DFT results

formula, space group, system, theory, remark, result
La3Ta2N5Se2, I4/mmm, electrons, r2SCAN with spin–orbit coupling, "The undoped crystal's own electrons and holes change the coefficient by 10 μV/K or more up to 10¹⁸ per cm³ at 600 K and up to 10¹⁹ at 900 K, and the second set's often at heavier doping and lower temperature too. Those values hang on the gap, and on giving electrons and holes the same relaxation time. r2SCAN usually makes a gap too narrow. HSE06 gives these bands a gap of 0.72 eV", Seebeck coefficient at 600 K and a carrier concentration of 1e+18 cm⁻³ -232 μV K⁻¹; Seebeck coefficient at 600 K and a carrier concentration of 1e+19 cm⁻³ -243 μV K⁻¹; Seebeck coefficient at 600 K and a carrier concentration of 1e+20 cm⁻³ -79 μV K⁻¹; Seebeck coefficient at 600 K and a carrier concentration of 1e+21 cm⁻³ -65 μV K⁻¹
PdP₂, No. 15, -, DFT-r2SCAN, -, optical permittivity ε_opt 18.5; phonon contribution to the static permittivity 1.34; index of refraction 4.30; Δn 0.291; reflectivity below the band gap 0.388; α_el 10.3 Å³ per formula unit